cubic Laves phase GdFe2 by DFT-PBEsol → unit cell volume (24 atoms) 360.5 Å³
marcasite FeTe2 (space group Pnnm) by MS2 → unit cell volume (6 atoms) 124.5 Å³, volume per atom 20.75 Å³
rock-salt CaTe by PET-MAD-S 1.6+D3(BJ) (machine-learned potential) → volume of the unit cell (8 atoms) 254.9 Å³
PdN6O14 (space group P21/c, monoclinic) by DFT (r2SCAN) → unit cell volume (Z = 2) 571.2 Å³
TiMnGe (space group Pnma, orthorhombic) by DFT (r2SCAN) → cell volume 181.4 Å³, number of formula units Z 4
AgCuV2Se4 (space group I-4, tetragonal) by r2SCAN+rVV10 → volume of the conventional unit cell 369.1 Å³, number of atoms in the cell 16, volume per atom 23.07 Å³
KB6 (space group Pm-3m, cubic) by DFT (r2SCAN) → volume of the conventional unit cell (Z = 1) 74.62 Å³, volume per atom 10.66 Å³
Li2VNbO6 (space group Fm-3m, cubic) by rSCAN → cell volume (Z = 4) 449.4 Å³
GaAl5P2Sb4 (space group Cm, monoclinic) by PET-OMat-S (machine-learned potential) → unit cell volume (Z = 2) 642.8 Å³
Cd2Hg2S3Se (space group Pm, monoclinic) by mBEEF → volume of the unit cell 214.6 Å³, number of atoms in the cell 8
YAu2AgGa2 (space group P-3m1, trigonal) by r2SCAN+D3(BJ)+SOC → unit cell volume 111.3 Å³, number of formula units Z 1, volume per atom 18.55 Å³
AgCu2Ge (space group Fm-3m, cubic) by DFT (LDA) → unit cell volume (Z = 4) 216.0 Å³, volume per atom 13.50 Å³
In4PN2Sb (space group Pm, monoclinic) by hybrid DFT (HSE06) → volume of the conventional unit cell 171.7 Å³, number of formula units Z 1
AuC6 (space group P6/mmm, hexagonal) by GFN1-xTB (tight binding) (remark: doubtful: it relaxed to a cell whose proportions differ from the given one's by over 8%) → cell volume V 95.53 Å³, number of atoms in the cell 7
GeHf3O8 (space group Pmmm, orthorhombic) by DFT-PBEsol → volume of the conventional unit cell (12 atoms) 140.4 Å³
CsHgScF6 (space group P312, trigonal) by DFT (r2SCAN) → cell volume V (9 atoms) 188.9 Å³, volume per atom 20.98 Å³